Simulation summary

Calculations on Al2 Ca5 Sn5 (C2/m, #12) with r2SCAN yield a Ca 3d PDOS at EF (states/eV/Ca atom) of 0.13, an Al 3p PDOS at EF (states/eV/Al atom) of 0.10, a Sn 5s PDOS at EF (states/eV/Sn atom) of 0.016 and a Sn 5p PDOS at EF (states/eV/Sn atom) of 0.19.
With r2SCAN+U, we obtain for the (111) surface plane of Ba₂FeTaO₆ (barium iron tantalate) (Fm-3m, #225) (terminated by a half-occupied layer of Fe over BaO₃) a Δz of surface Fe (positive away from the slab center) of -0.48 Å.
With r2SCAN+rVV10, we obtain for KBr2F8 (C2/m) an E_hull of 56 meV per atom, a crystal binding energy relative to isolated atoms of 2.37 eV per atom and a mass per unit volume of 3.10 g/cc.
With r2SCAN+rVV10, we obtain for MgGeN₂(010)/ferroelectric orthorhombic ZrO₂(210) a work of separation W_sep of 1.74 J/m2, a closest atomic contact across the interface of 1.82 Å and a dipole potential step across the interface of 0.47 eV.
With HSE06, we obtain for Ti substituting for Sb in O4 Rh1 Sb1 (P2₁/c, #14) (25% Ti substitution) (remark: doubtful: the k-mesh, or the interpolation on it, may be too coarse) a calculated largest gap near EF of 1.496 eV, a net spin magnetic moment per cell of 0.250 μB and a maximum local spin moment of 0.261 μB.
Calculations on CuPdPtS4 (Imma) with r2SCAN yield a number of 3p electrons per sulfur atom in filled states of 4.5 and a band center ε_3p − EF of occupied S states of -4.34 eV.
Calculations on Th8PaNi18Ir27 (P6/mmm) with r2SCAN yield a compression modulus of 237 GPa.
With r2SCAN, we obtain for As1 Mg1 P1 Si1 (Cc, #9) a Fröhlich-model mass m* of valence-band holes of 0.39 m_e and an electron Fröhlich mass of 0.35 m_e.